Simulation summary

Q: What does PET-OMat-S (machine-learned potential) give for CaCoMnGe2 (#119)?
A: The shear modulus (Hill average) is 44.80 GPa, the Young's modulus (Hill average) is 114.6 GPa, the elastic constant C11 is 139.4 GPa, the elastic constant C12 is 46.65 GPa, the elastic constant C13 is 67.13 GPa and the elastic constant C33 is 136.7 GPa.

Task: estimate the DFT (r2SCAN) result for CsNi(CN)2Br (#139).
Answer: magnetic moment 0.00 μB/atom